Simulation summary

- cubic germanium(II) telluride, temperature: 300, bands: hse06, doping: 19: Boltzmann transport with scattering in proportion to the density of states (r2SCAN's bands fitted to HSE06's, with spin-orbit coupling) Seebeck coefficient at 300 K and an electron concentration of 10¹⁹ cm⁻³ (scattering rate proportional to the DOS) -67 μV K⁻¹, S (p = 10¹⁹ cm⁻³, T = 300 K, 1/τ ∝ DOS) 36 μV K⁻¹
- sodium iridium sulfide (NaIrS2) (R-3m, No. 166): DFT-LDA mh* (harmonic average over directions) 0.793 mₑ
- strontium silver gold arsenide (Sr2AgAu3As4) (P-4m2, No. 115): r²SCAN theoretical E_gap with SO coupling 0.00 eV
- bilayer black P: r2SCAN+rVV10 (remark: this method failed a lab check: normal stiffness) normal stiffness per unit area 81.5 GPa/nm